Simulation summary

DFT-r2SCAN run on Mg2RhZn3 in R-3m finished: energy above hull (E_hull) = 0.0 meV atom⁻¹, crystal binding energy relative to isolated atoms = 2.61 eV per atom, DOS(E_F) = 0.38 per eV per atom, band-structure Sommerfeld coefficient γ_band = 5.40 mJ/(mol K²), density = 6.15 g cm⁻³
r2SCAN+rVV10 run on AgSnSb2Te4 in P2/m finished: energy above hull (E_hull) = 76 meV atom⁻¹, crystal binding energy relative to isolated atoms = 2.86 eV per atom, DOS(E_F) = 0.60 per eV per atom, band-structure Sommerfeld coefficient γ_band = 11.36 mJ/(mol K²), density = 6.93 g cm⁻³, formation energy with SOC = -0.076 eV per atom
DFT-r2SCAN run on SnAs3 in Pmm2 finished: energy above hull (E_hull) = 78 meV atom⁻¹, crystal binding energy relative to isolated atoms = 2.93 eV per atom, DOS(E_F) = 0.33 per eV per atom, band-structure Sommerfeld coefficient γ_band = 3.08 mJ/(mol K²), density = 6.12 g cm⁻³, formation energy with SOC = 0.040 eV per atom
DFT-r2SCAN run on NiCu4Zn15 in P4/mmm finished: energy above hull (E_hull) = 49 meV atom⁻¹, crystal binding energy relative to isolated atoms = 2.19 eV per atom, DOS(E_F) = 0.21 per eV per atom, band-structure Sommerfeld coefficient γ_band = 9.8 mJ/(mol K²), density = 8.27 g cm⁻³
DFT-r2SCAN run on Sc8As3Te4Se in R-3m finished: energy above hull (E_hull) = 36 meV atom⁻¹, crystal binding energy relative to isolated atoms = 4.80 eV per atom, DOS(E_F) = 0.45 per eV per atom, band-structure Sommerfeld coefficient γ_band = 17.0 mJ/(mol K²), density = 5.31 g cm⁻³, formation energy with SOC = -1.522 eV per atom
DFT-r2SCAN run on La2Ru in Pnma finished: energy above hull (E_hull) = 0.0 meV atom⁻¹, crystal binding energy relative to isolated atoms = 5.04 eV per atom, DOS(E_F) = 0.61 per eV per atom, band-structure Sommerfeld coefficient γ_band = 4.29 mJ/(mol K²), density = 7.51 g cm⁻³
DFT-r2SCAN run on YNiZn3 in P21/m finished: energy above hull (E_hull) = 87 meV atom⁻¹, crystal binding energy relative to isolated atoms = 2.96 eV per atom, DOS(E_F) = 0.62 per eV per atom, band-structure Sommerfeld coefficient γ_band = 7.30 mJ/(mol K²), density = 6.83 g cm⁻³
DFT-r2SCAN run on NiCuGa4 in I4/mcm finished: energy above hull (E_hull) = 72 meV atom⁻¹, crystal binding energy relative to isolated atoms = 3.48 eV per atom, DOS(E_F) = 0.43 per eV per atom, band-structure Sommerfeld coefficient γ_band = 6.12 mJ/(mol K²), density = 7.62 g cm⁻³
DFT-r2SCAN run on Ag4Au8Sb in Pmm2 finished: energy above hull (E_hull) = 71 meV atom⁻¹, crystal binding energy relative to isolated atoms = 3.18 eV per atom, DOS(E_F) = 0.28 per eV per atom, band-structure Sommerfeld coefficient γ_band = 8.5 mJ/(mol K²), density = 14.43 g cm⁻³, formation energy with SOC = 0.010 eV per atom
DFT-r2SCAN run on CaFeSi in P4/nmm finished: energy above hull (E_hull) = 50 meV atom⁻¹, crystal binding energy relative to isolated atoms = 4.17 eV per atom, DOS(E_F) = 0.09 per eV per atom, band-structure Sommerfeld coefficient γ_band = 0.66 mJ/(mol K²), density = 3.57 g cm⁻³
DFT-r2SCAN run on Na3Cd2RhO6 in C2/m finished: energy above hull (E_hull) = 17 meV atom⁻¹, crystal binding energy relative to isolated atoms = 3.66 eV per atom, DOS(E_F) = 0.18 per eV per atom, band-structure Sommerfeld coefficient γ_band = 5.0 mJ/(mol K²), density = 5.59 g cm⁻³
DFT-r2SCAN run on HfRh3Si2 in C2/m finished: energy above hull (E_hull) = 75 meV atom⁻¹, crystal binding energy relative to isolated atoms = 6.26 eV per atom, DOS(E_F) = 0.47 per eV per atom, band-structure Sommerfeld coefficient γ_band = 6.72 mJ/(mol K²), density = 10.06 g cm⁻³, formation energy with SOC = -0.923 eV per atom